DFT results

According to Boltzmann equation in the hybrid HSE06, with K's mass set to 133, KGdCuO₃ (C2/m) (temperature: 300, mass of: K, mass: 133.0) (remark: without scattering by spins) has a lattice thermal conductivity along b at 300 K by the Boltzmann equation in HSE06, with one element's mass changed of 6.20 W/(m K) and a lattice thermal conductivity along c at 300 K by the Boltzmann equation in HSE06, with one element's mass changed of 2.17 W/(m K).